First-principles data

YPd6Sb in P4/mmm, -2.4% uniaxial strain along [001] by OFR2 → density of states N(E) averaged over approximately EF ± 0.2 eV 0.425 states/eV per atom
Sc2Te3 in C2/c, at 6 GPa by BEEF-vdW → density of states N(E) averaged over approximately EF ± 0.2 eV 0.101 states/eV per atom
AgZnBi in C2/m by PBEsol → density of states N(E) averaged over approximately EF ± 0.2 eV 0.224 states/eV per atom, shear modulus (VRH average) 19.38 GPa, isotropic Young's modulus in the Voigt–Reuss–Hill (VRH) scheme 52.76 GPa, Hill-averaged Poisson ratio 0.361, longitudinal wave velocity of the polycrystalline aggregate 3.030 km s⁻¹, vt (polycrystal) 1.412 km s⁻¹
Au5Cu3 in I4mm, at 2 GPa by HSE03 → density of states N(E) averaged over approximately EF ± 0.2 eV 0.246 states/eV per atom
Cu3SbTe4 in P-43m by LDA → density of states N(E) averaged over approximately EF ± 0.2 eV 0.407 states/eV per atom
ordered Cd0.2Zn0.8Se0.4Te0.6 in C2/m, at 1.5 GPa by PBEsol → density of states N(E) averaged over approximately EF ± 0.2 eV 0.324 states/eV per atom
Zr3Rh2PdAl3 in P-62m by LDA → density of states N(E) averaged over approximately EF ± 0.2 eV 0.514 states/eV per atom
BeCu4S5 in R3m by r2SCAN → density of states N(E) averaged over approximately EF ± 0.2 eV 0.635 states/eV per atom
CaHg2 in P6/mmm, (11-20) face, 12.2 Å film by HSEsol (remark: doubtful) → density of states N(E) averaged over approximately EF ± 0.2 eV 0.507 states/eV per atom
AgCu2ZrSe4 in I-42m by PBEsol → density of states N(E) averaged over approximately EF ± 0.2 eV 0.765 states/eV per atom
Au6LiAg in Cmmm, +1.5% uniaxial strain along [010], other dimensions held by r2SCAN → density of states N(E) averaged over approximately EF ± 0.2 eV 0.275 states/eV per atom, strain energy 1.824 meV per atom, uniaxial stress (+ tensile, − compressive) 2.140 GPa
Ta2NbSi in Ama2 by HSE06 → density of states N(E) averaged over approximately EF ± 0.2 eV 0.798 states/eV per atom
Ta2NbP, (010)-cut slab, about 14 Å thick (on the ordered crystal's own axes) by GAM → density of states N(E) averaged over approximately EF ± 0.2 eV 0.692 states/eV per atom
CaRuSn in P4/nmm by r2SCAN+rVV10 → density of states N(E) averaged over approximately EF ± 0.2 eV 0.354 states/eV per atom
Ru5Pt2 in Immm, (010) face, 9.5 Å film by r2SCAN+SOC → density of states N(E) averaged over approximately EF ± 0.2 eV 1.224 states/eV per atom
L12 PtCu3, +3% uniaxial strain along [110] by HSE06 → density of states N(E) averaged over approximately EF ± 0.2 eV 0.251 states/eV per atom, strain energy 5.577 meV per atom, uniaxial stress (+ tensile, − compressive) 4.306 GPa